Calculated properties

According to r2SCAN + SOC, holes in BeCdSn2P4 (I-4) has a peak relaxation-time-normalized power factor at 300 K of 12 ×10¹⁰ W/(m K² s), a peak relaxation-time-normalized power factor at 600 K of 40 ×10¹⁰ W/(m K² s) and a peak relaxation-time-normalized power factor at 900 K of 75 ×10¹⁰ W/(m K² s).

According to r2SCAN + SOC, holes in MgCd3Se4 (P-43m) has a peak relaxation-time-normalized power factor at 300 K of 8.0 ×10¹⁰ W/(m K² s), a peak relaxation-time-normalized power factor at 600 K of 29 ×10¹⁰ W/(m K² s) and a peak relaxation-time-normalized power factor at 900 K of 54 ×10¹⁰ W/(m K² s).

According to HSE06 + SOC, holes in Ba3AlP3 (Cmce) has a peak relaxation-time-normalized power factor at 300 K of 10 ×10¹⁰ W/(m K² s), a peak relaxation-time-normalized power factor at 600 K of 20 ×10¹⁰ W/(m K² s) and a peak relaxation-time-normalized power factor at 900 K of 26 ×10¹⁰ W/(m K² s).

At the HSE06 + SOC level, electrons in Y2CrO6 (C2/c) shows a peak relaxation-time-normalized power factor at 300 K of 9.3 ×10¹⁰ W/(m K² s), a peak relaxation-time-normalized power factor at 600 K of 17 ×10¹⁰ W/(m K² s) and a peak relaxation-time-normalized power factor at 900 K of 19 ×10¹⁰ W/(m K² s).

At the HSE06 + SOC level, electrons in In2S5 (Cc) shows a peak relaxation-time-normalized power factor at 300 K of 2.3 ×10¹⁰ W/(m K² s), a peak relaxation-time-normalized power factor at 600 K of 6.1 ×10¹⁰ W/(m K² s) and a peak relaxation-time-normalized power factor at 900 K of 11 ×10¹⁰ W/(m K² s).

At the HSE06 + SOC level, electrons in AgSc(CO3)2 (C2/c) shows a maximum PF/τ at 300 K with a Seebeck coefficient of at least 100 μV/K in magnitude of 12 ×10¹⁰ W/(m K² s).

According to r2SCAN + SOC, electrons in tetragonal TlS (I4/mcm) (remark: The undoped crystal's own electrons and holes change the coefficient by 10 μV/K or more up to 10¹⁸ per cm³ at 600 K and up to 10¹⁹ at 900 K, and the second set's often at heavier doping and lower temperature too. Those values hang on the gap, and on giving electrons and holes the same relaxation time. r2SCAN usually makes a gap too narrow. HSE06 gives these bands a gap of 1.04 eV) has a peak relaxation-time-normalized power factor at 300 K of 10 ×10¹⁰ W/(m K² s), a peak relaxation-time-normalized power factor at 600 K of 33 ×10¹⁰ W/(m K² s) and a peak relaxation-time-normalized power factor at 900 K of 56 ×10¹⁰ W/(m K² s).

At the HSE06 + SOC level, electrons in Sr2ZnS3 (Pnma) shows a peak relaxation-time-normalized power factor at 300 K of 3.3 ×10¹⁰ W/(m K² s), a peak relaxation-time-normalized power factor at 600 K of 9.9 ×10¹⁰ W/(m K² s) and a peak relaxation-time-normalized power factor at 900 K of 19 ×10¹⁰ W/(m K² s).

At the HSE06 + SOC level, electrons in ordered GaAs0.875P0.125 (F-43m) shows a maximum PF/τ at 300 K with a Seebeck coefficient of at least 100 μV/K in magnitude of 1.1 ×10¹⁰ W/(m K² s) and a maximum PF/τ at 600 K with a Seebeck coefficient of at least 100 μV/K in magnitude of 38 ×10¹⁰ W/(m K² s).

At the r2SCAN + SOC level, electrons in antiperovskite Sc3TlC (remark: The undoped crystal's own electrons and holes change the coefficient by 10 μV/K or more up to 10²⁰ per cm³ at 300 K, up to 10²⁰ at 600 K and up to 10²¹ at 900 K, and the second set's often at heavier doping and lower temperature too. Those values, of which some even have their sign reversed, hang on the overlap, and on giving electrons and holes the same relaxation time. r2SCAN can close a real gap. HSE06 gives these bands no gap) shows a peak relaxation-time-normalized power factor at 300 K of 8.4 ×10¹⁰ W/(m K² s), a peak relaxation-time-normalized power factor at 600 K of 27 ×10¹⁰ W/(m K² s) and a peak relaxation-time-normalized power factor at 900 K of 37 ×10¹⁰ W/(m K² s).

At the r2SCAN + SOC level, electrons in ordered Hg0.5Cd0.5S (R3m) (remark: The undoped crystal's own electrons and holes change the coefficient by 10 μV/K or more up to 10¹⁸ per cm³ at 900 K, and the second set's often at heavier doping and lower temperature too. Those values hang on the gap, and on giving electrons and holes the same relaxation time. r2SCAN usually makes a gap too narrow. HSE06 gives these bands a gap of 1.11 eV) shows a peak relaxation-time-normalized power factor at 300 K of 1.0 ×10¹⁰ W/(m K² s), a peak relaxation-time-normalized power factor at 600 K of 2.8 ×10¹⁰ W/(m K² s) and a peak relaxation-time-normalized power factor at 900 K of 5.3 ×10¹⁰ W/(m K² s).

At the HSE06 + SOC level, electrons in NbAs2 (C2/m) shows a peak relaxation-time-normalized power factor at 300 K of 11 ×10¹⁰ W/(m K² s), a peak relaxation-time-normalized power factor at 600 K of 30 ×10¹⁰ W/(m K² s) and a peak relaxation-time-normalized power factor at 900 K of 44 ×10¹⁰ W/(m K² s).

According to r2SCAN + SOC, holes in InGeTe3 (R-3) (remark: The undoped crystal's own electrons and holes change the coefficient by 10 μV/K or more up to 10¹⁹ per cm³ at 900 K, and the second set's often at heavier doping and lower temperature too. Those values hang on the gap, and on giving electrons and holes the same relaxation time. r2SCAN usually makes a gap too narrow. HSE06 gives these bands a gap of 0.95 eV) has a maximum PF/τ at 300 K with a Seebeck coefficient of at least 100 μV/K in magnitude of 12 ×10¹⁰ W/(m K² s).

At the HSE06 + SOC level, electrons in SrY2S4 (Pnma) shows a peak relaxation-time-normalized power factor at 300 K of 3.6 ×10¹⁰ W/(m K² s), a peak relaxation-time-normalized power factor at 600 K of 9.9 ×10¹⁰ W/(m K² s) and a peak relaxation-time-normalized power factor at 900 K of 17 ×10¹⁰ W/(m K² s).

According to r2SCAN + SOC, holes in Pb9TiO11 (P4) has a peak relaxation-time-normalized power factor at 300 K of 7.0 ×10¹⁰ W/(m K² s), a peak relaxation-time-normalized power factor at 600 K of 11 ×10¹⁰ W/(m K² s) and a peak relaxation-time-normalized power factor at 900 K of 15 ×10¹⁰ W/(m K² s).

According to r2SCAN + SOC, holes in ordered Hg0.5Zn0.5S (P-4m2) (remark: The undoped crystal's own electrons and holes change the coefficient by 10 μV/K or more up to 10¹⁸ per cm³ at 900 K, and the second set's often at heavier doping and lower temperature too. Those values hang on the gap, and on giving electrons and holes the same relaxation time. r2SCAN usually makes a gap too narrow. HSE06 gives these bands a gap of 1.54 eV) has a peak relaxation-time-normalized power factor at 300 K of 8.4 ×10¹⁰ W/(m K² s), a peak relaxation-time-normalized power factor at 600 K of 31 ×10¹⁰ W/(m K² s) and a peak relaxation-time-normalized power factor at 900 K of 61 ×10¹⁰ W/(m K² s).